When the IrSi/Si(111) interface, with O segregation is calculated with r²SCAN with HSE06 band edges (remark: this method failed its lab check), the electron barrier is 0.79 eV and the hole barrier is 0.32 eV.
We ran r²SCAN+U on GaV2O5 (C2/c) and found that its rms displacement at 298 K (Ga, a) is 0.062 Å, its rms displacement at 298 K (Ga, b) is 0.063 Å, its rms displacement at 298 K (Ga, c) is 0.068 Å, its rms displacement at 298 K (V, a) is 0.067 Å, its rms displacement at 298 K (V, b) is 0.070 Å and its rms displacement at 298 K (V, c) is 0.081 Å.
We ran r²SCAN with HSE06 band edges on N on the O site in brannerite-type ZnV2O6 (4i Wyckoff site with reduced coordinates (0.35, 0, 0.89)) and found that its emission width at 300 K (electron capture at charge 0) is 0.65 eV.
When La3AsS2 (Immm) is calculated with r²SCAN+rVV10, the unscreened plasma energy of free electrons is 4.79 eV, the least unscreened plasma energy over polarisations is 4.64 eV, the lowest plasmon is 1.74 eV, the width of clear window above plasmon is 0.09 eV, the sunlight absorbed by an opaque piece is 51 % and the daylight through a 10 nm film is 74 %.
We ran DFT (r2SCAN) on a neutral O interstitial in CaMnRhP2 (I-4m2) (25-atom cell) and found that its largest shift of a host atom is 0.275 Å.
We ran r²SCAN+rVV10 on VSbF10 (P-1) and found that its hole mass (along a) is 2.2 m_e.
When ThBi (P4/nmm) is calculated with optB86b-vdW, the magnetic moment is 0.00 μB per atom.
We ran r²SCAN+rVV10 with HSE06 band edges on the SnF3(100)/Xe(100) interface and found that its valence offset (film less substrate) is 0.206 eV and its conduction offset (film less substrate) is -2.79 eV.
When K2ThTeO6 (Fm-3m) (evaluated at temperature T = 600 K) is calculated with DFT (r2SCAN), the frequency below which heat is carried (50%) is 76 cm-1 and the frequency below which heat is carried (90%) is 170 cm-1.
When p-type carriers in Zn2SiS4 (I-42m) is calculated with r²SCAN with spin–orbit coupling, the Seebeck coefficient at 300 K (doping 1e+18 per cm³) is 548 μV/K, the Seebeck coefficient at 300 K (doping 1e+19 per cm³) is 353 μV/K, the Seebeck coefficient at 300 K (doping 1e+20 per cm³) is 184 μV/K and the Seebeck coefficient at 300 K (doping 1e+21 per cm³) is 104 μV/K.
When FrPtIO6 (P312) is calculated with DFT (r2SCAN), the distance to the next valence band is 0.11 eV.
When Sr2Ag4GaSn3 (P-4m2) is calculated with DFT (r2SCAN), the field gradient Vzz (Sr) is 2.27 ×10²¹ V/m², the field gradient's asymmetry (Sr) is 0.25, the quadrupole coupling size (Sr) is 16.7 MHz, the highest NQR line (Sr) is 2.77 MHz, the field gradient Vzz (Ga) is -4.25 ×10²¹ V/m² and the field gradient's asymmetry (Ga) is 0.00.
When FeGe2F6 (P-1) (-1% isotropic strain within the (001) plane) is calculated with rev-vdW-DF2, the theoretical band gap is 0.15 eV.
When Ti2CoAs (P21/m) is calculated with DFT (r2SCAN), the volume is 14.8 Å³ per atom.
When a random substitutional alloy of YTi0.75V0.25O3 (Pnma) is calculated with hybrid DFT (HSE06), the theoretical band gap is 0.96 eV.
When Rb7GdFe6O2(PO4)8 (P-1) is calculated with r²SCAN+U shifted to the HSE06 gap, the onset of direct absorption at 1 per μm is 3.82 eV, the theoretical onset above band gap is 0.11 eV, the onset of direct absorption at 10 per μm is 3.98 eV, the direct absorption at 589 nm is 0.00 per μm and the efficiency of an ideal solar cell 0.5 μm thick by direct absorption is 0.2 %.
We ran DFT (PBEsol) on RbYIn2F6 (R3) and found that its bulk modulus is 7 GPa.
We ran r²SCAN+rVV10 on VS4I (P-1) and found that its plasma frequency is 1.33 eV, its rms Fermi velocity is 2.51 ×10⁵ m/s, its resistivity times mean free path is 93.0 ×10⁻¹⁶ Ω m², its lowest plasma frequency is 0.17 eV, its highest plasma frequency is 2.23 eV and its resistivity times mean free path along best axis is 37.0 ×10⁻¹⁶ Ω m².
We ran DFT (r2SCAN) on Zr2Pt2Ag (P4/mbm) and found that its bulk modulus is 158 GPa.
We ran MACE-MPA-0 (machine-learned potential) on Zr2Mg3Ge (Pmm2) and found that its lowest optical phonon at the zone centre (negative if imaginary) is -86.57 cm⁻¹.
We ran r²SCAN+rVV10 shifted to the HSE06 gap on K2NaInBr4 (P2/m) and found that its onset of direct absorption at 1 per μm is 3.80 eV, its theoretical onset above band gap is 0.17 eV, its onset of direct absorption at 10 per μm is 4.24 eV, its direct absorption at 589 nm is 0.00 per μm and its efficiency of an ideal solar cell 0.5 μm thick by direct absorption is 0.3 %.
We ran HSE06 with spin–orbit coupling on ordered In0.75Ga0.25P (P-43m) and found that its undoped Seebeck coefficient with scattering by density of states (900 K) is -834 μV/K.
We ran r²SCAN+rVV10 with HSE06 band edges on the Ag3PS4(100)/HgCdTe2(001) [zincblende (100)] interface and found that its valence offset (film less substrate) is -0.53 eV and its conduction offset (film less substrate) is 1.34 eV.
We ran r²SCAN+U on CoSn2O5 (Cmcm) and found that its formation energy is -1.74 eV per atom.
When La6InAgZn4 (I4/mmm) (+2.4% uniaxial deformation along [001], cell otherwise fixed) is calculated with DFT (PBEsol), the lowest optical phonon at the zone centre (negative if imaginary) is 27.95 cm⁻¹.
When UHf3N4 (R-3m) is calculated with DFT (r2SCAN), the states at Fermi level with spin-orbit coupling is 0.43 per eV per atom.
When RbAs (P212121) is calculated with r²SCAN+rVV10, the electron density of states mass is 0.61 m_e, the effective density of conduction states at 300 K is 1.2e+19 per cm³, the distance to the next conduction band is 0.41 eV, the hole mass is 1.1 m_e, the hole density of states mass is 2.7 m_e and the effective density of valence states at 300 K is 1.1e+20 per cm³.
We ran DFT (r2SCAN) on Ni2Zn (C2/m) and found that its resistivity times mean free path along worst axis is 12.2 ×10⁻¹⁶ Ω m² and its spin polarisation of current is 58 %.
We ran DFT (r2SCAN) on Nb4InSiC2 (P-6m2) and found that its volume is 14.9 Å³ per atom.
We ran DFT (r2SCAN) on La4IrGa12 (Im-3m) and found that its interband ε2 (0.5 eV) is 87, its interband ε2 (0.75 eV) is 54, its interband ε2 (1 eV) is 33, its interband ε2 (1.25 eV) is 48, its interband ε2 (1.5 eV) is 35 and its interband ε2 (2 eV) is 28.
When Pb2CaSbBr2Cl (P4/mmm) is calculated with LAK, the density of states within about 0.2 eV of the Fermi level is 0.114 states/eV per atom.
When a (110) slab of chalcopyrite CuInS2 (I-42d) (top layer S, then CuIn) is calculated with DFT (r2SCAN), the outer atoms move out from slab middle (S) is -0.02 Å.